Computed values

We ran PBEsol+DMFT on yttrium iron iridium silicide (YFeIrSi2) (I-4m2) (+1% (001) biaxial strain) and found that its γ is 5.915 mJ/(mol K²).
When a (001)-oriented film of Pt-Ni-Cu compound Pt2NiCu3 (thickness: approx. 11 Å, indexing: ordered cell, substitution: Ru for outermost Cu) is calculated with PBEsol+DMFT, the γ is 31.026 mJ/(mol K²).
When Nb2PtSe4S2 (C2/m) is calculated with r2SCAN+rVV10, the E_hull is 21 meV/atom, the crystal binding energy relative to isolated atoms is 4.95 eV atom⁻¹, the density of states at the Fermi energy is 0.14 per eV per atom, the unrenormalised electronic heat capacity coefficient is 3.06 mJ/(mol K²), the calculated density is 6.63 g/cm³ and the spin-orbit-corrected formation energy per atom is -0.872 eV atom⁻¹.
When the Hf-Ru-Zn compound Hf5Ru4Zn (P4/mmm) is calculated with r²SCAN, the E_hull is 8 meV/atom, the crystal binding energy relative to isolated atoms is 6.58 eV atom⁻¹, the density of states at the Fermi energy is 0.15 per eV per atom, the unrenormalised electronic heat capacity coefficient is 3.6 mJ/(mol K²), the calculated density is 13.29 g/cm³ and the spin-orbit-corrected formation energy per atom is -0.741 eV atom⁻¹.
When the Sn-Bi compound Sn3Bi (Immm) is calculated with r2SCAN+rVV10, the E_hull is 98 meV/atom, the crystal binding energy relative to isolated atoms is 3.14 eV atom⁻¹, the density of states at the Fermi energy is 0.47 per eV per atom, the unrenormalised electronic heat capacity coefficient is 4.44 mJ/(mol K²), the calculated density is 8.19 g/cm³ and the spin-orbit-corrected formation energy per atom is 0.108 eV atom⁻¹.
We ran r²SCAN on Ti4SiN3 (P63/mmc) and found that its Cv(50 K) is 11.2 J/(mol K), its Cv(100 K) is 51.2 J/(mol K), its Cv(200 K) is 117.6 J/(mol K), its Cv(298 K) is 152.0 J/(mol K), its Cv(600 K) is 185.6 J/(mol K) and its Cv(1000 K) is 194.4 J/(mol K).
When nickel gallium sulfide (Ni2GaS3) (Cm) (Imm2 atomic arrangement) is calculated with PBEsol+DMFT, the γ is 25.014 mJ/(mol K²).
When magnesium palladium arsenide (MgPd6As4) (P-6m2) is calculated with r²SCAN, the E_hull is 53 meV/atom, the crystal binding energy relative to isolated atoms is 3.84 eV atom⁻¹, the density of states at the Fermi energy is 0.43 per eV per atom, the unrenormalised electronic heat capacity coefficient is 11.0 mJ/(mol K²) and the calculated density is 8.78 g/cm³.
When a (110) film of Co2Pt (about 7 Å thick ({100} on the underlying cubic axes)) is calculated with PBEsol+DMFT, the γ is 57.06 mJ/(mol K²).
When amorphous Sn71Zr29 oxide is calculated with r2SCAN+rVV10 (remark: a learned potential made the glass), the S_vib at room temperature is 2.31 k_B per atom and the ZPVE is 68.9 meV/atom.
When Sc2MgGeC (P4/mmm) is calculated with r²SCAN, the E_hull is 0.0 meV/atom, the crystal binding energy relative to isolated atoms is 4.91 eV atom⁻¹, the density of states at the Fermi energy is 0.08 per eV per atom, the unrenormalised electronic heat capacity coefficient is 0.95 mJ/(mol K²) and the calculated density is 3.90 g/cm³.
When titanium tantalum oxide (TiTaO4) (P2_1/c) is calculated with r2SCAN+U, quasi-harmonic to first order, at constant pressure, with the electrons' part, if any, the heat capacity at constant pressure at room temperature (r2SCAN+U) is 114.0 J/(mol K).
When the Zr-Fe-Ag compound Zr6FeAg2 (P-62m) is calculated with r²SCAN, the E_hull is 101 meV/atom, the crystal binding energy relative to isolated atoms is 4.95 eV atom⁻¹, the density of states at the Fermi energy is 0.96 per eV per atom, the unrenormalised electronic heat capacity coefficient is 20.34 mJ/(mol K²) and the calculated density is 7.41 g/cm³.
When hafnium palladium germanide (HfPdGe) (P-62m) is calculated with r²SCAN, the E_hull is 37 meV/atom, the crystal binding energy relative to isolated atoms is 5.60 eV atom⁻¹, the density of states at the Fermi energy is 0.24 per eV per atom, the unrenormalised electronic heat capacity coefficient is 1.74 mJ/(mol K²), the calculated density is 11.75 g/cm³ and the spin-orbit-corrected formation energy per atom is -0.819 eV atom⁻¹.
When HfTiCo2Pd2In2 (P4/nmm) (2 + 2 superlattice) is calculated with PBEsol+DMFT, the γ is 35.872 mJ/(mol K²).
We ran r²SCAN on La3Mg2Pd4 (C2/m) and found that its E_hull is 35 meV/atom, its crystal binding energy relative to isolated atoms is 4.23 eV atom⁻¹, its density of states at the Fermi energy is 0.63 per eV per atom, its unrenormalised electronic heat capacity coefficient is 13.41 mJ/(mol K²) and its calculated density is 6.96 g/cm³.